Simulation summary

When n-type conduction in 2-MnP₄ in P-1 is calculated with r2SCAN + SOC (remark: The undoped crystal's own electrons and holes change the coefficient by 10 μV/K or more up to 10¹⁸ per cm³ at 600 K and up to 10¹⁹ at 900 K, and the second set's often at heavier doping and lower temperature too. Those values hang on the gap, and on giving electrons and holes the same relaxation time. r2SCAN usually makes a gap too narrow. HSE06 gives these bands a gap of 1.52 eV), the Seebeck coefficient at 600 K (doping 1e+18 per cm³) is -530 μV/K, the Seebeck coefficient at 600 K (doping 1e+19 per cm³) is -517 μV/K, the Seebeck coefficient at 600 K (doping 1e+20 per cm³) is -328 μV/K and the Seebeck coefficient at 600 K (doping 1e+21 per cm³) is -158 μV/K. When holes in LuBiO2 in R-3m is calculated with HSE06 + SOC, the Seebeck coefficient at 600 K (doping 1e+18 per cm³) is -1 μV/K, the Seebeck coefficient at 600 K (doping 1e+19 per cm³) is -1 μV/K, the Seebeck coefficient at 600 K (doping 1e+20 per cm³) is -1 μV/K and the Seebeck coefficient at 600 K (doping 1e+21 per cm³) is -2 μV/K. When n-type conduction in ordered In₁.₅Ga₀.₅O₃ in R-3 is calculated with r2SCAN + SOC, the Seebeck coefficient at 600 K (doping 1e+18 per cm³) is -386 μV/K, the Seebeck coefficient at 600 K (doping 1e+19 per cm³) is -198 μV/K and the Seebeck coefficient at 600 K (doping 1e+20 per cm³) is -63 μV/K. When holes in half-Heusler LuNiBi in F-43m is calculated with r2SCAN + SOC (remark: The undoped crystal's own electrons and holes change the coefficient by 10 μV/K or more up to 10¹⁹ per cm³ at 300 K, up to 10²⁰ at 600 K and up to 10²⁰ at 900 K, and the second set's often at heavier doping and lower temperature too. Those values, of which some even have their sign reversed, hang on the gap, and on giving electrons and holes the same relaxation time. HSE06 gives these bands a gap of 0.09 eV), the Seebeck coefficient at 600 K (doping 1e+18 per cm³) is -2 μV/K, the Seebeck coefficient at 600 K (doping 1e+19 per cm³) is 45 μV/K, the Seebeck coefficient at 600 K (doping 1e+20 per cm³) is 139 μV/K and the Seebeck coefficient at 600 K (doping 1e+21 per cm³) is 48 μV/K. When holes in ZnSb₂F₁₂ in P-1 is calculated with r2SCAN + SOC (remark: The holes are so heavy that they may hop rather than move in bands, which the calculation assumes), the Seebeck coefficient at 600 K (doping 1e+18 per cm³) is 873 μV/K, the Seebeck coefficient at 600 K (doping 1e+19 per cm³) is 675 μV/K, the Seebeck coefficient at 600 K (doping 1e+20 per cm³) is 476 μV/K and the Seebeck coefficient at 600 K (doping 1e+21 per cm³) is 279 μV/K. We ran HSE06 + SOC on n-type conduction in arsenopyrite-type RuSbS and found that its Seebeck coefficient at 600 K (doping 1e+18 per cm³) is -750 μV/K, its Seebeck coefficient at 600 K (doping 1e+19 per cm³) is -552 μV/K, its Seebeck coefficient at 600 K (doping 1e+20 per cm³) is -358 μV/K and its Seebeck coefficient at 600 K (doping 1e+21 per cm³) is -189 μV/K. When n-type conduction in VHoO₄ in I4₁/amd is calculated with r2SCAN + SOC, the Seebeck coefficient at 600 K (doping 1e+18 per cm³) is -608 μV/K, the Seebeck coefficient at 600 K (doping 1e+19 per cm³) is -410 μV/K, the Seebeck coefficient at 600 K (doping 1e+20 per cm³) is -219 μV/K and the Seebeck coefficient at 600 K (doping 1e+21 per cm³) is -74 μV/K. We ran HSE06 + SOC on n-type conduction in alpha-SrCN₂ in Pnma and found that its Seebeck coefficient at 600 K (doping 1e+18 per cm³) is -534 μV/K, its Seebeck coefficient at 600 K (doping 1e+19 per cm³) is -337 μV/K, its Seebeck coefficient at 600 K (doping 1e+20 per cm³) is -154 μV/K and its Seebeck coefficient at 600 K (doping 1e+21 per cm³) is -41 μV/K. When holes in TiMg₂GeN₄ in Pmn2₁ is calculated with r2SCAN + SOC, the Seebeck coefficient at 600 K (doping 1e+18 per cm³) is 742 μV/K, the Seebeck coefficient at 600 K (doping 1e+19 per cm³) is 544 μV/K, the Seebeck coefficient at 600 K (doping 1e+20 per cm³) is 349 μV/K and the Seebeck coefficient at 600 K (doping 1e+21 per cm³) is 173 μV/K. We ran r2SCAN + SOC on n-type conduction in IrLi₃H₆ in Pnma and found that its Seebeck coefficient at 600 K (doping 1e+18 per cm³) is -567 μV/K, its Seebeck coefficient at 600 K (doping 1e+19 per cm³) is -369 μV/K, its Seebeck coefficient at 600 K (doping 1e+20 per cm³) is -182 μV/K and its Seebeck coefficient at 600 K (doping 1e+21 per cm³) is -55 μV/K. We ran HSE06 + SOC on holes in BeCdSi2P4 in I-4 and found that its Seebeck coefficient at 600 K (doping 1e+18 per cm³) is 642 μV/K, its Seebeck coefficient at 600 K (doping 1e+19 per cm³) is 446 μV/K, its Seebeck coefficient at 600 K (doping 1e+20 per cm³) is 261 μV/K and its Seebeck coefficient at 600 K (doping 1e+21 per cm³) is 127 μV/K. We ran HSE06 + SOC on n-type conduction in C₅H₁₂CuIN₂S in P-1 and found that its Seebeck coefficient at 600 K (doping 1e+18 per cm³) is -687 μV/K, its Seebeck coefficient at 600 K (doping 1e+19 per cm³) is -489 μV/K, its Seebeck coefficient at 600 K (doping 1e+20 per cm³) is -297 μV/K and its Seebeck coefficient at 600 K (doping 1e+21 per cm³) is -125 μV/K. We ran HSE06 + SOC on holes in malayaite (SnCaSiO₅) and found that its Seebeck coefficient at 600 K (doping 1e+18 per cm³) is 754 μV/K, its Seebeck coefficient at 600 K (doping 1e+19 per cm³) is 556 μV/K, its Seebeck coefficient at 600 K (doping 1e+20 per cm³) is 357 μV/K and its Seebeck coefficient at 600 K (doping 1e+21 per cm³) is 160 μV/K. We ran r2SCAN + SOC on electrons in LiBeN in P21/c and found that its Seebeck coefficient at 600 K (doping 1e+18 per cm³) is -519 μV/K, its Seebeck coefficient at 600 K (doping 1e+19 per cm³) is -323 μV/K and its Seebeck coefficient at 600 K (doping 1e+20 per cm³) is -143 μV/K. When holes in BeGeAsP in I2₁2₁2₁ is calculated with r2SCAN + SOC (remark: The undoped crystal's own electrons and holes change the coefficient by 10 μV/K or more up to 10¹⁸ per cm³ at 900 K, and the second set's often at heavier doping and lower temperature too. Those values hang on the gap, and on giving electrons and holes the same relaxation time. r2SCAN usually makes a gap too narrow. HSE06 gives these bands a gap of 1.32 eV), the Seebeck coefficient at 600 K (doping 1e+18 per cm³) is 563 μV/K, the Seebeck coefficient at 600 K (doping 1e+19 per cm³) is 368 μV/K, the Seebeck coefficient at 600 K (doping 1e+20 per cm³) is 194 μV/K and the Seebeck coefficient at 600 K (doping 1e+21 per cm³) is 72 μV/K. We ran HSE06 + SOC on holes in ThSrBr₆ in Pmma and found that its Seebeck coefficient at 600 K (doping 1e+18 per cm³) is 654 μV/K, its Seebeck coefficient at 600 K (doping 1e+19 per cm³) is 457 μV/K, its Seebeck coefficient at 600 K (doping 1e+20 per cm³) is 265 μV/K and its Seebeck coefficient at 600 K (doping 1e+21 per cm³) is 104 μV/K. When holes in Sn₂BaS₃ in P2₁/m is calculated with r2SCAN + SOC, the Seebeck coefficient at 600 K (doping 1e+18 per cm³) is 559 μV/K, the Seebeck coefficient at 600 K (doping 1e+19 per cm³) is 362 μV/K and the Seebeck coefficient at 600 K (doping 1e+20 per cm³) is 173 μV/K. When n-type conduction in BaSi₂P₂ in P4₂mc is calculated with HSE06 + SOC, the Seebeck coefficient at 600 K (doping 1e+18 per cm³) is -651 μV/K, the Seebeck coefficient at 600 K (doping 1e+19 per cm³) is -453 μV/K, the Seebeck coefficient at 600 K (doping 1e+20 per cm³) is -260 μV/K and the Seebeck coefficient at 600 K (doping 1e+21 per cm³) is -86 μV/K. We ran HSE06 + SOC on n-type conduction in lithiotantite (Ta₃LiO₈) and found that its Seebeck coefficient at 600 K (doping 1e+18 per cm³) is -742 μV/K, its Seebeck coefficient at 600 K (doping 1e+19 per cm³) is -544 μV/K, its Seebeck coefficient at 600 K (doping 1e+20 per cm³) is -347 μV/K and its Seebeck coefficient at 600 K (doping 1e+21 per cm³) is -159 μV/K. When holes in ordered Bi₂Te₁.₅S₁.₅ in R3m is calculated with r2SCAN + SOC (remark: The undoped crystal's own electrons and holes change the coefficient by 10 μV/K or more up to 10¹⁹ per cm³ at 300 K, up to 10²⁰ at 600 K and up to 10²⁰ at 900 K, and the second set's often at heavier doping and lower temperature too. Those values, of which some even have their sign reversed, hang on the gap, and on giving electrons and holes the same relaxation time. r2SCAN usually makes a gap too narrow. HSE06 gives these bands a gap of 0.03 eV), the Seebeck coefficient at 600 K (doping 1e+20 per cm³) is 114 μV/K and the Seebeck coefficient at 600 K (doping 1e+21 per cm³) is 89 μV/K. We ran r2SCAN + SOC on holes in ordered Cd₀.₇₅Zn₀.₂₅Te in P-43m and found that its Seebeck coefficient at 600 K (doping 1e+18 per cm³) is 569 μV/K, its Seebeck coefficient at 600 K (doping 1e+19 per cm³) is 372 μV/K, its Seebeck coefficient at 600 K (doping 1e+20 per cm³) is 186 μV/K and its Seebeck coefficient at 600 K (doping 1e+21 per cm³) is 65 μV/K. When holes in La3YSc4O12 in Pm is calculated with r2SCAN + SOC, the Seebeck coefficient at 600 K (doping 1e+18 per cm³) is 804 μV/K, the Seebeck coefficient at 600 K (doping 1e+19 per cm³) is 606 μV/K, the Seebeck coefficient at 600 K (doping 1e+20 per cm³) is 408 μV/K and the Seebeck coefficient at 600 K (doping 1e+21 per cm³) is 214 μV/K. We ran r2SCAN + SOC on holes in tetragonal BaC₂ in I4/mmm and found that its Seebeck coefficient at 600 K (doping 1e+18 per cm³) is 856 μV/K, its Seebeck coefficient at 600 K (doping 1e+19 per cm³) is 658 μV/K, its Seebeck coefficient at 600 K (doping 1e+20 per cm³) is 459 μV/K and its Seebeck coefficient at 600 K (doping 1e+21 per cm³) is 258 μV/K. We ran r2SCAN + SOC on holes in SbSiSe₃ in R-3 (remark: The undoped crystal's own electrons and holes change the coefficient by 10 μV/K or more up to 10¹⁹ per cm³ at 900 K, and the second set's often at heavier doping and lower temperature too. Those values hang on the gap, and on giving electrons and holes the same relaxation time. r2SCAN usually makes a gap too narrow. HSE06 gives these bands a gap of 0.89 eV) and found that its Seebeck coefficient at 600 K (doping 1e+18 per cm³) is 560 μV/K, its Seebeck coefficient at 600 K (doping 1e+19 per cm³) is 368 μV/K, its Seebeck coefficient at 600 K (doping 1e+20 per cm³) is 183 μV/K and its Seebeck coefficient at 600 K (doping 1e+21 per cm³) is 65 μV/K. When holes in CaB₂S₄ in Cccm is calculated with HSE06 + SOC, the Seebeck coefficient at 600 K (doping 1e+18 per cm³) is 643 μV/K, the Seebeck coefficient at 600 K (doping 1e+19 per cm³) is 445 μV/K, the Seebeck coefficient at 600 K (doping 1e+20 per cm³) is 252 μV/K and the Seebeck coefficient at 600 K (doping 1e+21 per cm³) is 93 μV/K. We ran HSE06 + SOC on n-type conduction in TaInSr₂O₆ in Fm-3m and found that its Seebeck coefficient at 600 K (doping 1e+18 per cm³) is -804 μV/K, its Seebeck coefficient at 600 K (doping 1e+19 per cm³) is -606 μV/K, its Seebeck coefficient at 600 K (doping 1e+20 per cm³) is -409 μV/K and its Seebeck coefficient at 600 K (doping 1e+21 per cm³) is -222 μV/K. We ran HSE06 + SOC on n-type conduction in AlRbO₂ in Fd-3m and found that its Seebeck coefficient at 600 K (doping 1e+18 per cm³) is -462 μV/K, its Seebeck coefficient at 600 K (doping 1e+19 per cm³) is -268 μV/K and its Seebeck coefficient at 600 K (doping 1e+20 per cm³) is -102 μV/K. When holes in Al₄CdAs₄Se in R3m is calculated with HSE06 + SOC, the Seebeck coefficient at 600 K (doping 1e+18 per cm³) is 577 μV/K, the Seebeck coefficient at 600 K (doping 1e+19 per cm³) is 381 μV/K, the Seebeck coefficient at 600 K (doping 1e+20 per cm³) is 206 μV/K and the Seebeck coefficient at 600 K (doping 1e+21 per cm³) is 92 μV/K. When electrons in CsAgBr2 in Cmcm is calculated with HSE06 + SOC, the Seebeck coefficient at 600 K (doping 1e+18 per cm³) is -437 μV/K, the Seebeck coefficient at 600 K (doping 1e+19 per cm³) is -244 μV/K and the Seebeck coefficient at 600 K (doping 1e+20 per cm³) is -88 μV/K. When n-type conduction in AlCsBr₄ in Pnma is calculated with HSE06 + SOC, the Seebeck coefficient at 600 K (doping 1e+18 per cm³) is -457 μV/K, the Seebeck coefficient at 600 K (doping 1e+19 per cm³) is -263 μV/K and the Seebeck coefficient at 600 K (doping 1e+20 per cm³) is -101 μV/K. When holes in NbSe₂Br₂ in P-1 is calculated with HSE06 + SOC, the Seebeck coefficient at 600 K (doping 1e+18 per cm³) is 704 μV/K, the Seebeck coefficient at 600 K (doping 1e+19 per cm³) is 506 μV/K, the Seebeck coefficient at 600 K (doping 1e+20 per cm³) is 308 μV/K and the Seebeck coefficient at 600 K (doping 1e+21 per cm³) is 118 μV/K. We ran HSE06 + SOC on n-type conduction in alpha-B₆O and found that its Seebeck coefficient at 600 K (doping 1e+18 per cm³) is -440 μV/K, its Seebeck coefficient at 600 K (doping 1e+19 per cm³) is -247 μV/K and its Seebeck coefficient at 600 K (doping 1e+20 per cm³) is -89 μV/K.